Computed values

Crystal; Symmetry; Functional; Conduction-band effective mass [m0]
strontium gallate; P2₁/c; HSE06 with spin-orbit coupling where it matters, over all directions; 0.39